crystal	space group	functional	remark	result
tetragonal CuRh$_2$Fe	P4/mmm, no. 123	r2SCAN+SOC	-	Cu orbital moment for magnetization along the c axis 0.004 μ_B
Pm-3m YPd3(110) on Pnma LaLuO3(100)	-	r2SCAN+rVV10	this method failed a lab check: work of separation	work of separation W$_{sep}$ 2.22 J/m²